Calculated properties

Q: What does PBEsol, with HSE06's band energies give for LiAsO3 (R3c) (carriers: electrons)?
A: The electron mobility from full matrix elements, along the best axis is 120 cm²/(V s), the electron mobility in the basal plane, where the crystal is tetragonal, trigonal or hexagonal is 84 cm²/(V s), the electron mobility along c is 120 cm²/(V s), the weighted electron mobility, the mobility times the density-of-states mass to the power 3/2 is 47 cm²/(V s), the momentum relaxation time of electrons is 34 fs and the size of the Seebeck coefficient with 10¹⁸ electrons per cm³, by that model is 380 μV/K.